formula & space group & functional & result \\
\hline
Zr2Si3As & Cmcm & r2SCAN & cell volume V (24 atoms) 419.5 Å³ \\
Cs$_{7}$Pb$_{7}$O$_{12}$B & R3, No. 146 & r²SCAN+rVV10 & cell volume V (hexagonal axes) 2079 Å³; number of atoms in the cell 81; volume per atom 25.67 Å³ \\
Ba2HfZrO6 & Fm-3m & LDA & cell volume V 568.7 Å³; number of atoms in the cell 40 \\
YGeS & I4/mmm & r2SCAN & cell volume V 251.5 Å³; number of atoms in the cell 12; volume per atom 20.96 Å³ \\
B2 Co2 Mn1 Ni1 & Fmm2 & HSE06 & cell volume V (Z = 4) 221.3 Å³; volume per atom 9.220 Å³ \\
gray tin (Sn) & - & r2SCAN & cell volume V 283.3 Å³; number of atoms in the cell 8 \\
Ru5Pt3 & Pmm2 & PET-OMAD-S (machine-learned potential) & cell volume V 111.4 Å³; number of atoms in the cell 8 \\
Pt-Al compound Pt$_{3}$Al & R$\bar{3}$m, No. 166 & PBEsol & cell volume V (hexagonal axes, Z = 3) 174.4 Å³ \\
Mo3Cr & Cmmm & r2SCAN & cell volume V 120.2 Å³; number of formula units Z 2 \\
FrAmCl6 & R-3m & r²SCAN+rVV10 & cell volume V (hexagonal axes, 24 atoms) 769.7 Å³; volume per atom 32.07 Å³ \\
Rb2Sn2O3 & P21 & r²SCAN+rVV10 & cell volume V (14 atoms) 340.2 Å³ \\
cobalt silver antimonide CoAgSb$_{6}$ & R$\bar{3}$, No. 148 & PBEsol & cell volume V (hexagonal axes) 571.6 Å³; number of atoms in the cell 24; volume per atom 23.82 Å³ \\